Crystal; Space group; Theory; Result
SrGa2; P6/mmm; r2SCAN meta-GGA; volume of the conventional unit cell (3 atoms) 76.93 Å³
hexagonal Nb₂Sn₂C; P6₃/mmc; r2SCAN meta-GGA; "volume of the conventional unit cell (10 atoms) 180.2 Å³; volume per atom 18.02 Å³"
rhombohedral ScVO₃; R3c; MACE-MPA-0 (machine-learned potential); volume of the conventional unit cell (hexagonal axes, 30 atoms) 338.9 Å³
rhombohedral Ru₂PtNiAl₄; R-3m; revTPSS; "volume of the conventional unit cell (hexagonal axes) 312.2 Å³; number of atoms in the cell 24"
WC-type NbN; -; r²SCAN+rVV10; "volume of the conventional unit cell 21.61 Å³; number of formula units Z 1"
Sc3Nb2Sn3B; P63/mcm; r2SCAN meta-GGA; "volume of the conventional unit cell (Z = 2) 348.3 Å³; volume per atom 19.35 Å³"
orthorhombic HfTa₂C₃; Immm; MACE-MPA-0 (machine-learned potential); volume of the conventional unit cell (Z = 2) 138.4 Å³
tetragonal SnSi₃; P-4m2; GFN1-xTB (tight binding); "volume of the conventional unit cell 96.38 Å³; number of formula units Z 1"